Within r²SCAN, Y2Au4ZnAl3 (P-4m2) is found to have a width of the hyperbolic frequency range of 0.00 eV and an average interband dielectric loss factor ε″ over the 800–2500 nm band of 34. Y3Pd3Zn8 (Immm) was studied in r²SCAN, where its width of the hyperbolic frequency range equals 0.00 eV and its average interband dielectric loss factor ε″ over the 800–2500 nm band equals 51. Within r²SCAN, V4BC2 (Cmcm) is found to have a width of the hyperbolic frequency range of 0.00 eV and an average interband dielectric loss factor ε″ over the 800–2500 nm band of 49. Sc6PS4 (Cmcm) was studied in r²SCAN, where its width of the hyperbolic frequency range equals 0.00 eV and its average interband dielectric loss factor ε″ over the 800–2500 nm band equals 34.